With DFT-r2SCAN, we obtain for Sr2PdMoO6 (C2/m) a C11 of 151 GPa, a C12 of 67.7 GPa, a C13 of 66.2 GPa, a C22 of 247 GPa, a C23 of 136 GPa and a C33 of 275 GPa. Calculations on the point defect V_Al^{0} in ordered Ga0.5Al0.5Te (P6_3mc) (Al-rich chemical potentials) with r2SCAN+rVV10 yield a defect formation enthalpy ΔH_f of 1.71 eV. Calculations on Pd3Ga2 (R-3m) with DFT-r2SCAN yield a bulk resistivity times mean free path along the axis where the product is largest of 24.2 ×10⁻¹⁶ Ω m². With PET-OMAD-S (machine-learned potential), we obtain for SrMg2InAl (I4mm) (remark: without LO-TO splitting) a highest optical phonon frequency at Γ of 278 1/cm. With r2SCAN+rVV10, we obtain for Ba2GaSnP (P21/m) a C44 of 25.0 GPa, a C55 of 15.1 GPa, a C66 of 15.6 GPa, a C15 of 3.0 GPa, a C25 of -1.7 GPa and a C35 of 4.5 GPa. With DFT-HSE06, we obtain for ordered Hg0.5Zn0.5S(100) (P-4m2) (top layer HgS, then ZnS, from the bulk band edges) a surface electron affinity (EA) of 4.92 eV. Calculations on the point defect C_N in rocksaline MgMoN2 with r2SCAN with HSE06 band edges yield an ε(0/−) − E_v of 0.03 eV and an E_c − ε(0/−) of 1.22 eV. With DFT-r2SCAN, we obtain for Fr2SrNb2O7 (C2/m) a ⟨q_Bader⟩(Fr) of 0.86 e, a ⟨q_Bader⟩(Sr) of 1.65 e, a ⟨q_Bader⟩(Nb) of 2.84 e and a ⟨q_Bader⟩(O) of -1.29 e. With DFT-r2SCAN, we obtain for CaCu2(P2O7)2 (P-1) a Cu 3d electron count per atom (filled states) of 9.0, a band center ε_3d − E_VBM of occupied Cu states of -2.57 eV, a P 3p electron count per atom (filled states) of 1.1, a band center ε_3p − E_VBM of occupied P states of -5.34 eV, an O 2p electron count per atom (filled states) of 5.0 and a band center ε_2p − E_VBM of occupied O states of -3.02 eV. With DFT (LDA), we obtain for CaNiLiGa (R3m) (remark: doubtful: it includes the strain energy of another functional's geometry) a formation energy of -0.32 eV atom⁻¹. Calculations on ordered ZrS0.5Se0.5Te (P3m1) with r2SCAN+rVV10 yield a lowest optical phonon frequency at Γ (imaginary shown as negative) of 23.86 1/cm. Calculations on a sheet of Ag2BrI (two layers, turned 180°, I over Br) with rev-vdW-DF2 (remark: doubtful) yield an ionization potential of 6.22 eV. Calculations on TiCu4Al (Cmmm) with DFT-r2SCAN yield a density of states at the Fermi energy of 0.31 per eV per atom. Calculations on Rb2Ge2O3 (I213) with DFT-r2SCAN yield a hydrogenic acceptor level depth E_A − E_V of 100.7 meV, an acceptor Bohr radius of 8.9 Å and a static dielectric constant for point-charge screening of 8.2. Calculations on MnNi4Au (F-43m) with DFT-r2SCAN yield an unscreened Drude plasma energy of 4.82 eV, a localised surface plasmon Q factor (−ε_1/ε_2) for 633 nm light of 0.41, a solar absorptance of an opaque sample of 35 %, a VLT (10 nm film) of 25 % and an absorptive part ε_2 of the interband dielectric function averaged from 800 to 2500 nm of 36. With r2SCAN with HSE06 band edges, we obtain for the point defect W_Ta in Ta2Pd3Se8 (Pbam) an unpaired electron count at charge +1 of 0.00 and an unpaired electron count at charge 0 of 1. Calculations on two-layer pseudowollastonite (CaSiO3) with DFT-r2SCAN yield a hole eff. mass (2° from ab-plane normal) of 2.7 m₀, an effective hole mass along a direction 2° from the a axis of 6.3 m₀ and a m_h* (∥ b) of 6.5 m₀. With DFT-r2SCAN, we obtain for the point defect V_Rh^{0} in Ta2NbRh9 (P4/mmm) (1c site (0.5, 0.5, 0), under Rh-rich conditions) a defect formation enthalpy ΔH_f of 2.86 eV. With DFT-r2SCAN, we obtain for Eu2Pd2In (C2/c) a log-log slope of magnetic moment versus volume of 0.03 and an incompressibility K of 62.2 GPa. With r2SCAN+U+rVV10, we obtain for O1-NiO2 (temp. 300 K) a frequency at which the normalised accumulated lattice thermal conductivity for 100 nm crystallites reaches 50% of 204 1/cm and a frequency at which the normalised accumulated lattice thermal conductivity for 100 nm crystallites reaches 90% of 386 1/cm. With DFT-r2SCAN, we obtain for HfCoZn3 (P2_1/m) an interband imaginary permittivity ε″ at 0.5 eV of 91, an interband imaginary permittivity ε″ at 0.75 eV of 50, an interband imaginary permittivity ε″ at 1 eV of 44, an interband imaginary permittivity ε″ at 1.25 eV of 38, an interband imaginary permittivity ε″ at 1.5 eV of 30 and an interband imaginary permittivity ε″ at 2 eV of 24. With r2SCAN+rVV10 shifted to the HSE06 gap, we obtain for K3MoO(SH)S3 (Pmn2_1) a direct optical absorption onset E_onset at 1 μm⁻¹ of 2.94 eV, a theoretical E_onset − E_g of 0.15 eV, a direct optical absorption onset E_onset at 10 μm⁻¹ of 3.16 eV, a direct-transition absorption coefficient α(589 nm) of 0.00 per μm and a theoretical maximum power conversion efficiency of a 0.5 μm thick solar cell from direct absorption of 5.5 %. With DFT-HSE06, we obtain for the point defect Au_Ga in a-Ga2O3 (remark: this method missed its lab check; a learned potential made the glass; often inside a band) a standard deviation over sites of the vertical charge transition level above the VBM, charge 0 to +1 of 0.17 eV, a standard deviation over sites of the vertical charge transition level above the VBM, charge 0 to -1 of 0.27 eV and a standard deviation over sites of the vertical charge transition level above the VBM, charge -1 to -2 of 0.32 eV. Calculations on the point defect Cu_Ga in AgCuGa2Se4 (I-4) (2d site at (0, 0.5, 0.75)) with r2SCAN with HSE06 band edges (remark: further charges may be stable) yield an ε(−/2−) − E_v of 1.12 eV and an E_c − ε(−/2−) of 0.18 eV. With DFT-r2SCAN, we obtain for Zn15Hf16TiO48 (P1) (remark: the magnetic order is undecided) a maximum local moment m_max of 1.10 Bohr magnetons, a magnetization of 0.02 T and a min(E_non-FM) − E_FM of 0.0 meV per magnetic atom. With r2SCAN+rVV10, we obtain for Fm-3m CaF2(111) on Fm-3m CdF2(111) a work of separation (WoS) of 1.20 J m-2, a shortest interatomic distance across the interface of 2.34 Å and a potential step due to the interface dipole of -0.307 eV. Calculations on a nanosheet of ScPS4 with DFT-r2SCAN yield an ionization potential of 6.79 eV. Calculations on Ca2BiF (P2_1/c) with vdW-DF3-opt1 yield an effective mass of electrons of 0.12 m₀. With DFT-r2SCAN, we obtain for Y3CrAl3Si2 (P-62m) a theoretical energy gap of 0.00 eV. Calculations on Li4CeO4 (Cmcm) with DFT-HSE06 yield a theoretical energy gap of 3.70 eV. Calculations on Ca2CuIrO6 (P-1) with r2SCAN+U yield a formation energy relative to the convex hull of 0.0 meV atom⁻¹, a D_calc of 6.21 g/cm^3 and a DFT+SOC formation energy of -1.922 eV atom⁻¹. With DFT-r2SCAN, we obtain for Ru2CoCu (P-6m2) an atomic volume of 12.6 Å3/atom.